| Compound | Symmetry | Method | Result |
|---|---|---|---|
| C4H14Cl2NO8Sm | P2_1, no. 4 | DFT-r2SCAN | index of refraction for b-polarized light 1.571; n for E ∥ (θ = 76° from z, φ = 0° from x) 1.594; n for E ∥ (θ = 14° from z, φ = 180° from x) 1.623 |
| LaCo2Cu intermetallic | Pmmn, no. 59 | DFT-r2SCAN | cell volume per atom 18.2 Å³/atom |
| K2YCrSe4 (potassium yttrium chromium selenide) | P2/m, no. 10 | r2SCAN+rVV10 | NN Cr–Se separation 2.64 angstrom; NN Y–Se separation 2.83 angstrom; NN K–Se separation 3.16 angstrom |
| Mn3Pb intermetallic | P6_3/mmc, no. 194 | DFT-PBEsol | lattice constant a 5.514 angstrom; c lattice constant 4.264 angstrom; calculated density 11.00 g/cc; ⟨dNN⟩ 2.478 angstrom |